Computed values

We ran rVV10 on InB$_{2}$P$_{3}$ (P6$_{3}$/m, hexagonal) and found that its calculated E$_{g}$ is 0.00 eV. We ran HSE06 on a H–H defect pair (H$_{i}$–H$_{i}$) in sinoite (Si$_{2}$N$_{2}$O) and found that its (2+/0) defect level above the top of the valence band is 1.76 eV and its (2+/0) defect level below the bottom of the conduction band is 4.84 eV. We ran r²SCAN on Y$_{3}$Ir$_{2}$Ga$_{7}$ (Cmmm, orthorhombic) and found that its formation energy is -0.76 eV/atom. When AcPtH$_{2}$ (R$\bar{3}$m, rhombohedral) is calculated with r²SCAN, the n(H 1s) per atom summed over filled states is 1.0 and the hydrogen 1s band centre (filled states only, Fermi level at zero) is -6.14 eV. We ran r²SCAN on SrNi3Zn9 (C2/m) and found that its interband ε$_{2}$ at 3 eV is 13 and its interband ε$_{2}$ at 5 eV is 5.9. We ran r²SCAN on Ba$_{3}$Ag$_{3}$In$_{8}$ (Immm, orthorhombic) and found that its interband ε$_{2}$ at 3 eV is 12 and its interband ε$_{2}$ at 5 eV is 4.0. When NaRuBiSbO$_{6}$ (R3, rhombohedral) (+1.2% biaxial strain in the (0001) plane) is calculated with CHGNet 0.3.0 (machine-learned potential), the average volume per atom is 13.8 Å³ per atom. We ran r2SCAN+SOC on BaYAgSe$_{2}$S (Cmcm, orthorhombic) and found that its S (undoped, τ ∝ 1/DOS, 900 K) is -465 μV K⁻¹. We ran r2SCAN shifted to the HSE06 gap+SOC on Na$_{2}$PbPa$_{2}$O$_{7}$ (Imm2, orthorhombic) and found that its absorption threshold for vertical transitions at α = 1 μm⁻¹ is 4.70 eV, its calculated optical absorption onset relative to E$_{g}$ is 0.53 eV, its absorption threshold for vertical transitions at α = 10 μm⁻¹ is 5.18 eV, its α at 589 nm (direct transitions only) is 0.00 per μm and its ideal solar cell efficiency for a 0.5 μm thick absorber with direct absorption only is 0.0 %. When CuCr$_{5}$Se$_{8}$ (F$\bar{4}$3m, cubic) (at 300 K) is calculated with r²SCAN, the 50% thermal conductivity accumulation frequency at 100 nm grain size is 50 cm⁻¹ and the 90% thermal conductivity accumulation frequency at 100 nm grain size is 113 cm⁻¹. We ran r²SCAN on Sc$_{2}$HfRh$_{3}$ (Cmmm, orthorhombic) and found that its width of the hyperbolic region is 0.00 eV and its average interband ε₂ between 800 and 2500 nm is 21. When Bi$_{2}$Se$_{3}$ (Pnma, orthorhombic) is calculated with HSE06+D3, the calculated smallest direct band-gap energy E$_{g}$,dir is 1.47 eV, the density ρ is 8.19 g/cm^3 and the formation energy ΔE$_{cp}$ relative to the most competing phases is -62 meV per atom. When Bi2Se3 (tetradymite, R-3m) is measured, the band gap is 0.27 eV (298 K) and the density is 7.51 g/cm³.